Calculated properties

Boltzmann equation in r²SCAN predicts that magnesium ditelluride (Pnnm) (temperature: 300) has an orientation-averaged phonon thermal conductivity at 300 K from r²SCAN Boltzmann transport calculations of 3.51 W/mK, a minimum over directions of the lattice thermal conductivity κ_l at 300 K from r2SCAN Boltzmann transport of 2.60 W/mK, a ratio of maximum to minimum directional lattice thermal conductivity at 300 K from the Boltzmann transport equation with the r2SCAN functional of 1.93, a mean phonon Γ/ω at 300 K (r2SCAN BTE) of 2.40 % and an off-diagonal share of the lattice thermal conductivity at 300 K from r2SCAN Boltzmann transport of 2.21 %. Boltzmann equation in r²SCAN+rVV10 gives La2GeCl2 (R-3m) (temperature: 300) an orientation-averaged phonon thermal conductivity at 300 K from r²SCAN Boltzmann transport calculations of 4.77 W/mK, a minimum over directions of the lattice thermal conductivity κ_l at 300 K from r2SCAN Boltzmann transport of 0.88 W/mK, a ratio of maximum to minimum directional lattice thermal conductivity at 300 K from the Boltzmann transport equation with the r2SCAN functional of 7.66, a mean phonon Γ/ω at 300 K (r2SCAN BTE) of 1.15 % and an off-diagonal share of the lattice thermal conductivity at 300 K from r2SCAN Boltzmann transport of 1.37 %. Boltzmann equation in r²SCAN predicts that LiInSb4 (Pnma) (temperature: 300) has an orientation-averaged phonon thermal conductivity at 300 K from r²SCAN Boltzmann transport calculations of 0.96 W/mK, a minimum over directions of the lattice thermal conductivity κ_l at 300 K from r2SCAN Boltzmann transport of 0.38 W/mK, a ratio of maximum to minimum directional lattice thermal conductivity at 300 K from the Boltzmann transport equation with the r2SCAN functional of 5.16, a mean phonon Γ/ω at 300 K (r2SCAN BTE) of 4.48 % and an off-diagonal share of the lattice thermal conductivity at 300 K from r2SCAN Boltzmann transport of 9.95 %. Boltzmann equation in r²SCAN gives AlSiCN (R3m) (temperature: 300) an orientation-averaged phonon thermal conductivity at 300 K from r²SCAN Boltzmann transport calculations of 259.00 W/mK, a lattice thermal conductivity along the least conductive direction at 300 K (r2SCAN) of 219.6 W/mK, a ratio of maximum to minimum directional lattice thermal conductivity at 300 K from the Boltzmann transport equation with the r2SCAN functional of 1.27, a mean phonon Γ/ω at 300 K (r2SCAN BTE) of 0.17 % and an off-diagonal share of the lattice thermal conductivity at 300 K from r2SCAN Boltzmann transport of 0.23 %. Boltzmann equation in r²SCAN+rVV10 gives LiZr2Rh2CuSn2 (R3m) (temperature: 300) an orientation-averaged phonon thermal conductivity at 300 K from r²SCAN Boltzmann transport calculations of 1.84 W/mK, a minimum over directions of the lattice thermal conductivity κ_l at 300 K from r2SCAN Boltzmann transport of 1.80 W/mK, a ratio of maximum to minimum directional lattice thermal conductivity at 300 K from the Boltzmann transport equation with the r2SCAN functional of 1.06, a mean phonon Γ/ω at 300 K (r2SCAN BTE) of 3.60 % and an off-diagonal share of the lattice thermal conductivity at 300 K from r2SCAN Boltzmann transport of 14.57 %. Boltzmann equation in r²SCAN gives YSc2N3 (P-3m1) (temperature: 300, grain: 1) an orientation-averaged phonon thermal conductivity at 300 K from r²SCAN Boltzmann transport calculations of 15.88 W/mK, a minimum over directions of the lattice thermal conductivity κ_l at 300 K from r2SCAN Boltzmann transport of 14.87 W/mK, a ratio of maximum to minimum directional lattice thermal conductivity at 300 K from the Boltzmann transport equation with the r2SCAN functional of 1.10, a mean phonon Γ/ω at 300 K (r2SCAN BTE) of 1.70 %, an off-diagonal share of the lattice thermal conductivity at 300 K from r2SCAN Boltzmann transport of 2.65 % and a κ_l,avg at T = 300 K and grain size d = 1 nm from r²SCAN Boltzmann transport calculations of 1.93 W/mK.